DFT results

According to optB88-vdW, AuTe2I in Pmma has a volume of the conventional unit cell of 250.7 Å³ and a number of formula units Z of 2.